First-principles data

r²SCAN gives La2Rh4AsP3 (P-4m2) a volume dependence of the magnetic moment, ∂ln m/∂ln V of 5.58 and a K of 153 GPa.
r²SCAN predicts that Ba2ZnF7 (C2/c) has a volume dependence of the magnetic moment, ∂ln m/∂ln V of 0.06 and a K of 43.6 GPa.
r²SCAN predicts that Ni5RhSe8 (F-43m) has a volume dependence of the magnetic moment, ∂ln m/∂ln V of 16.1 and a K of 98.4 GPa.
r²SCAN predicts that La8N5 (C2/m) has a volume dependence of the magnetic moment, ∂ln m/∂ln V of 0.16 and a K of 62.8 GPa.